Computed values

Zn3Mg2Sr (space group Cmcm) / r2SCAN / hyperbolic bandwidth: 0.00 eV / mean imaginary part of the interband dielectric function from 800 to 2500 nm: 48
Bi2PtMg6 (space group P-62m) / r2SCAN / K0: 50 GPa
CdBiKCl6 (space group P-31c) / r²SCAN+rVV10 / electron band mass: 1.40 m_0
Er2O2Se (0001) on Nd2O3 (0001) / r²SCAN+rVV10 with HSE06 band edges (remark: 4f levels left out) / band offset VBM(film) − VBM(substrate): 2.37 eV / band offset CBM(film) − CBM(substrate): 0.0764 eV
In2AgY (space group P4/mmm) / r2SCAN / electronic density of states at the Fermi level N(EF): 0.58 per eV per atom
Ba3Ir2Ga3 (space group Cmcm) / r2SCAN / theoretical E_gap with SO coupling: 0.00 eV
Ti4CON2 (space group P2/m) / r2SCAN / volume-normalized absorption cross section of a small nanosphere in water (400–700 nm): 32 μm²/μm³ / volume-normalized absorption cross section of a small nanosphere in water (700–1350 nm): 4.2 μm²/μm³
GaZnAsS (space group R3m), F atom occupying a S lattice site, in the growth environment that most promotes this defect / r²SCAN with HSE06 band edges / formation energy ΔEf with the Fermi level at the center of the bandgap: 1.38 eV